Computed values

| Compound | Space group | System | Functional | Remark | Result | expt. |
|---|---|---|---|---|---|---|
| CuHgInTe3 | Cm | electron carriers | r2SCAN+SOC | The undoped crystal's own electrons and holes change the coefficient by 10 μV/K or more up to 10¹⁸ per cm³ at 300 K, up to 10¹⁸ at 600 K and up to 10¹⁹ at 900 K, and the second set's often at heavier doping and lower temperature too. Those values hang on the gap, and on giving electrons and holes the same relaxation time. r2SCAN usually makes a gap too narrow. HSE06 gives these bands a gap of 0.34 eV | thermopower at 900 K for a doping level of 1e+18 cm⁻³ -82 μV K⁻¹; thermopower at 900 K for a doping level of 1e+19 cm⁻³ -124 μV K⁻¹; thermopower at 900 K for a doping level of 1e+20 cm⁻³ -150 μV K⁻¹ | - |
| monoclinic HfO2 | - | Al-Mg pair (Al_Hf–Mg_Hf) | r2SCAN meta-GGA | the host may rearrange around Al_Hf–Mg_Hf(0) | pairing energy (Al_Hf[0] + Mg_Hf[0] ⇌ (Al_Hf-Mg_Hf)[0], energy cost of separating the pair) 1.07 eV | - |
| Rh4PdGa5 | P4/mmm | - | r2SCAN meta-GGA | metallic, and in good metals electrons carry most of the heat | bulk/shear modulus ratio 3.12; longitudinal speed of sound 5.16 km s⁻¹; sound velocity vT (shear mode) 2.45 km s⁻¹; Debye sound velocity vD 2.75 km s⁻¹; ΘD 342 K; lower limit of lattice thermal conductivity 0.97 W/(m K) | - |
| Mg3TaSe4 | Cmmm | - | DFT (PBEsol) | - | ΔHf -0.82 eV/atom | - |
| ordered BeBr1.5Cl0.5 | Cm | - | r2SCAN+rVV10 shifted to the HSE06 gap | - | photon energy hν at the 1 per micron onset of direct absorption 7.01 eV; theoretical absorption onset energy minus bandgap 0.26 eV; photon energy hν at the 10 per micron onset of direct absorption 7.44 eV; α_direct at λ = 589 nm 0.00 per μm; limiting efficiency of a 0.5-micrometre-thick solar cell based on the direct absorption spectrum 0.0 % | - |
| BaRuSn3 | I4mm | - | r2SCAN meta-GGA | - | unscreened Drude plasma energy 3.24 eV; minimum unscreened plasma energy over polarizations 3.03 eV; first (lowest) plasmon energy 11.63 eV; negative of the ratio of the real to the imaginary part of the permittivity at 633 nm 0.15; total solar absorptance of an opaque surface 45 %; visible transmittance T_vis at a film thickness of 10 nm 32 % | - |
| Hf(0001)/CaMg2Bi2(0001) interface | - | - | r2SCAN+rVV10 | this method failed a lab check: work of separation | work of separation 1.69 J m-2 | - |
| Li2BeF4 | Fd-3m | - | r2SCAN meta-GGA | - | ΔHf -3.32 eV/atom | Li2BeF4 (R-3): formation enthalpy = -543.4 kcal/mol, or -3.366 eV/atom (298 K) |
| ZnIn2SnAs4 | I-42m | - | HSE06+SOC | - | S (undoped, 300 K) -676 μV K⁻¹; S (undoped, 600 K) -329 μV K⁻¹; S (undoped, 900 K) -210 μV K⁻¹ | - |
| CsErS2 | P63/mmc | - | r2SCAN+rVV10 | - | valence-band hole effective mass within the ab plane 0.83 m₀; hole effective mass along the c axis 11 m₀ | - |
| ScAu2 | I4/mmm | neutral Au vacancy, Au-rich | r2SCAN meta-GGA | - | formation energy of the unrelaxed defect 1.76 eV; Δμ_tot 0.0 μ_B | - |
| AgCuZnSiTe4 | I-4 | (101) slab | r2SCAN+rVV10 | - | surface formation energy 0.47 J m-2 | - |